Simulation summary

With PBE, we obtain for PbI2 (Cmmm) a conventional cell volume (Z = 10) of 1467 Å³.

Calculations on Ta2WS4Se2 (P3m1) with vdW-DF3-opt2 yield a conventional cell volume (Z = 1) of 182.2 Å³.

Calculations on Mo36Se43 (P3) with r²SCAN yield a conventional cell volume of 1924 Å³ and a number of formula units Z of 1.

Calculations on monoclinic lithium tetrachlorogallate (LiGaCl4) (C2/m, #12) with MACE-MPA-0+D3(BJ) (machine-learned potential) yield a conventional cell volume (Z = 2) of 254.0 Å³.

With PBEsol, we obtain for BaMnGe (P4/nmm) a conventional cell volume (6 atoms) of 162.4 Å³.

With r²SCAN, we obtain for monoclinic Sc3Li2O5 (C2/m, #12) a conventional cell volume (Z = 2) of 202.4 Å³.

Calculations on rhombohedral AlCo2Fe2 (R-3m, #166) with r²SCAN yield a conventional cell volume (hexagonal axes) of 174.1 Å³ and a number of formula units Z of 3.

Calculations on rutile VO2 (P42/mnm) with MACE-MPA-0 (machine-learned potential) (remark: doubtful: it relaxed to a cell whose proportions differ from the given one's by over 8%) yield a conventional cell volume (6 atoms) of 62.02 Å³.

Calculations on monoclinic SnGeSb4Te8 (P2/m, #10) with rev-vdW-DF2 yield a conventional cell volume of 449.1 Å³ and a number of formula units Z of 1.

With r2SCAN+rVV10, we obtain for orthorhombic antimony sesquioxide (Sb2O3) (Pnma, #62) a conventional cell volume of 345.0 Å³ and a number of atoms in the cell of 20.

Calculations on orthorhombic ordered Ga0.25Al0.75P (Pmm2, #25) with PBEsol yield a conventional cell volume (8 atoms) of 163.1 Å³.

Calculations on orthorhombic Pb4ZnSSe4 (Imm2, #44) with LDA yield a conventional cell volume of 510.7 Å³, a number of atoms in the cell of 20 and a volume per atom of 25.53 Å³.

With AM05, we obtain for tetragonal ordered Fe3Ga0.5In0.5 (P4/mmm, #123) a conventional cell volume of 99.14 Å³, a number of atoms in the cell of 8 and a volume per atom of 12.39 Å³.

Calculations on hexagonal Li8GeO6 (P63cm, #185) with rigid-ion Morse (force field) yield a conventional cell volume of 287.5 Å³, a number of formula units Z of 2 and a volume per atom of 9.584 Å³.

Calculations on cubic Al3Cu (Pm-3m, #221) with r²SCAN yield a conventional cell volume (Z = 1) of 58.70 Å³ and a volume per atom of 14.68 Å³.

With r²SCAN, we obtain for monoclinic Ti3CN (C2/m, #12) a conventional cell volume of 233.6 Å³ and a number of atoms in the cell of 20.

Calculations on tetragonal CuMg4O5 (I4/m, #87) with MACE-MPA-0 (machine-learned potential) yield a conventional cell volume (Z = 2) of 193.0 Å³.

With LDA, we obtain for kyawthuite (bismuth antimonate) a conventional cell volume of 302.9 Å³, a number of atoms in the cell of 24 and a volume per atom of 12.62 Å³.

With LDA, we obtain for trigonal CdGe2SnO5 (P3m1, #156) (remark: doubtful: it relaxed to a cell whose proportions differ from the given one's by over 8%) a conventional cell volume of 121.6 Å³ and a number of formula units Z of 1.

Calculations on tetragonal GeSc2Te4 (I-4m2, #119) with optB88-vdW yield a conventional cell volume of 416.8 Å³, a number of formula units Z of 2 and a volume per atom of 29.77 Å³.

With PBE, we obtain for Nb2TaCN2 (P3m1) a conventional cell volume of 66.49 Å³ and a number of formula units Z of 1.

Calculations on MgGa2Se4 (R-3m) with HSE06+D3 yield a conventional cell volume (hexagonal axes) of 509.4 Å³ and a number of formula units Z of 3.

With r²SCAN, we obtain for fcc palladium a conventional cell volume of 59.96 Å³, a number of atoms in the cell of 4 and a volume per atom of 14.99 Å³.

With LAK, we obtain for cubic RbTl2AsF6 (Fm-3m, #225) a conventional cell volume of 804.4 Å³ and a number of formula units Z of 4.